Calculations on Al₃B₄P₅As₂ (space group Imm2, orthorhombic) (-0.75% biaxial strain in the (010) plane) with hybrid DFT (HSE06) yield a theoretical band gap E_g of 0.35 eV.

Calculations on a cubic HfN (100)/cubic NaF (100) junction with r2SCAN+rVV10 yield a minimum interfacial distance of 2.35 Å and a potential step due to the interface dipole of 2.60 eV.

Calculations on titanium nickel rhodium arsenide (Ti₃Ni₂Rh₂As₄) (space group Pm, monoclinic) with DFT (r2SCAN) yield a shear modulus of elasticity of 63.4 GPa, a Young's modulus of 168 GPa, a Poisson's coefficient ν of 0.32, a calculated density of 7.58 g cm⁻³, a bulk modulus of 157 GPa and a universal anisotropy index A^U of 0.17.

With DFT (r2SCAN), we obtain for zinc beryllium selenide (Zn₃BeSe₄) (space group P4̄3m, cubic) (remark: signs depend on the cell's orientation) a piezoelectric strain tensor component d14 of -0.9 pC/N.

With HSEsol+SOC, we obtain for the (010) surface of VAu (space group P21/m) (6.9 Å film) a density of states within about 0.2 eV of the Fermi energy of 0.469 states/eV per atom.

With r2SCAN+rVV10, against HSE06's band edges, we obtain for the point defect Hᵢ in CdMgSi₂As₄ (space group I4̄, tetragonal) an E_C − E_D of 0.89 eV, an acceptor ionisation energy (E_A − E_V) of 0.98 eV, an ionisation energy of the defect's deepest level with respect to the closer band edge of 0.89 eV and a H⁺ interstitial formation energy at the valence band edge of 0.81 eV.

With DFT (r2SCAN), we obtain for C15 Co₂Ta (at 600 K) a median MFP of heat-carrying phonons of 7.2 nm, a v_median of heat-carrying phonons of 2.2 km/s and a median lifetime of heat-carrying phonons of 3.8 ps.

Calculations on Ti6Nb3NiPd2 (space group Cmmm) (+1.12% shear strain between [100] and [001]) with PET-OMat-S (machine-learned potential) yield a minimum optical phonon frequency ω_min at the Γ point (imaginary modes negative) of 65.14 cm⁻¹.

With DFT (r2SCAN), we obtain for Y₄PSe₃ (space group I4/mmm, tetragonal) an EFG V_zz (P) of -2.13 ×10²¹ V/m² and a η_Q(P) of 0.00.

With hybrid DFT (HSE06), we obtain for Ba8Bi4OF2 (space group I4/mmm) a theoretical min. direct gap of 0.97 eV, a theoretical E_g (with SOC) of 0.38 eV and a theoretical direct band gap with SOC of 0.38 eV.

With r2SCAN shifted to the HSE06 gap, we obtain for K2(SH)(SeH) (space group Pm) a direct absorption onset at α = 1 μm⁻¹ of 4.07 eV, a theoretical onset energy in excess of the band gap E_g of 0.02 eV, a direct absorption onset at α = 10 μm⁻¹ of 5.06 eV, a coefficient of direct absorption for 589 nm light of 0.00 per μm and a theoretical maximum power conversion efficiency of a 0.5 μm thick solar cell from direct absorption of 0.0 %.

Calculations on C₂₄H₁₆Cl₂Cu₂N₂O₂ (space group P1̄, triclinic) with r2SCAN+rVV10 yield an electron effective mass at 3° from the a axis of 3.7 m0 and an electron effective mass in a direction tilted 11 degrees from the perpendicular to the ab plane of 6.8 m0.

With PBEsol+DMFT, we obtain for indium silver cobalt antimonide (In₃Ag₂Co₂Sb₃) (space group P3m1, trigonal) a highest long-lived on-site d-electron moment in the paramagnetic (PM) phase of 0.186 Bohr magnetons, a maximum short-time (τ = 0) d-shell moment of 1.364 Bohr magnetons and a mass enhancement factor of 1.232.

Calculations on GeAsSe (space group C2/m, monoclinic) with r2SCAN+rVV10 yield a shear modulus of elasticity of 16.9 GPa, a Young's modulus of 41.9 GPa, a Poisson's coefficient ν of 0.24, a calculated density of 5.04 g cm⁻³, a bulk modulus of 23.4 GPa and a universal anisotropy index A^U of 4.6. Measurements on GeAsSe (Pnna) find a density of 5.03 g/cm³ (X-ray density, X-ray diffraction).

Calculations on MoLaO₄Br (space group Pc, monoclinic) with DFT (r2SCAN) (remark: signs depend on the cell's orientation) yield an electronic contribution to the electro-optic coefficient r42 of 0.29 pm/V, an electronic contribution to the electro-optic coefficient r33 of -0.33 pm/V, an electronic contribution to the electro-optic coefficient r23 of 0.28 pm/V, an electronic contribution to the electro-optic coefficient r13 of 0.17 pm/V, an electronic contribution to the electro-optic coefficient r62 of -0.02 pm/V and an electronic contribution to the electro-optic coefficient r21 of -0.02 pm/V.

With r2SCAN and HSE06, we obtain for MnCN₂ (space group R3̄m, rhombohedral) a frequency of the most intense IR-active phonon of 2057 cm⁻¹, a maximum IR mode intensity of 4288 km/mol, a total intensity of the IR-active modes of 5398 km/mol and a maximum polar-mode LO frequency ω_LO of 2230 cm⁻¹.